Simulation summary

Task: estimate the PET-MAD-S 1.6 (machine-learned potential) result for Mg4TaNbN6 in Cm.
Answer: isotropic shear modulus μ (Hill approximation) 51.39 GPa, isotropic Young's modulus in the Voigt–Reuss–Hill (VRH) scheme 134.6 GPa, ω_max(Γ) of the simulation cell 812.4 cm^-1, Poisson's ratio (Hill) 0.310, longitudinal wave speed c_L in a polycrystal 6.260 km/s and shear sound speed (polycrystalline) 3.287 km/s

Task: estimate the r²SCAN + spin-orbit coupling result for electrons as charge carriers in WO3 (tungsten trioxide) in #63.
Answer: peak thermoelectric power factor per relaxation time at 300 K 18 ×10¹⁰ W/(m K² s), peak thermoelectric power factor per relaxation time at 600 K 43 ×10¹⁰ W/(m K² s) and peak thermoelectric power factor per relaxation time at 900 K 68 ×10¹⁰ W/(m K² s)

Task: estimate the r2SCAN result for ZnIn4 in I4/m.
Answer: hyperbolic spectral bandwidth Δ(ħω) 0.00 eV and ⟨ε_2^inter⟩ (800–2500 nm) 41

Task: estimate the r2SCAN result for Cs2OsH7 in #15.
Answer: hole effective mass at 6° from [10−1] 23 m_0, hole effective mass along [010] 39 m_0 and hole effective mass at 12° from [101] 47 m_0

Q: What does r²SCAN with HSE06 band edges give for a silver vacancy in AgCuHgSiSe4 in #82 (at the chemical potential limit most favorable to the defect)?
A: The midgap formation energy is 0.42 eV.

Task: estimate the r2SCAN result for Zr3Pt3In2Al in Amm2.
Answer: electric field gradient (EFG) V_zz at indium nuclei 6.06 ×10²¹ V/m², EFG asymmetry (In) 0.83, abs(C_Q) for In 113 MHz, highest-frequency In NQR line 17.8 MHz, electric field gradient (EFG) V_zz at aluminum nuclei 0.46 ×10²¹ V/m² and EFG asymmetry (Al) 0.16

Q: What does r2SCAN give for PaVO4 in #65?
A: The V/N is 12.8 Å3/atom.

Task: estimate the r2SCAN result for the (010) surface plane of BaTi2O5 (barium dititanate) in #63.
Answer: VBM depth below vacuum 5.90 eV

Task: estimate the r2SCAN result for Ca2RhSn2 in #12.
Answer: average Bader volume of Ca 15.2 Å³, average Bader volume of Rh 27.7 Å³ and average Bader volume of Sn 34.6 Å³

Q: What does HSE06 give for the O 1s XPS peak of Ba2Sn3O8 in #12?
A: The core-level binding energy referenced to the VBM is 526.52 eV.

Q: What does r²SCAN+rVV10 give for K2Pd2UTe4 in #12?
A: The V/N is 29.6 Å3/atom.

Task: estimate the r2SCAN result for YMg5Pd2 in #71.
Answer: ω_p 5.30 eV, r.m.s. Fermi speed 6.92 ×10⁵ m/s, λ × ρ_0 12.8 ×10⁻¹⁶ Ω m², minimum plasma frequency 4.98 eV, largest intraband plasma frequency 5.58 eV and ρ × λ (best axis) 11.1 ×10⁻¹⁶ Ω m²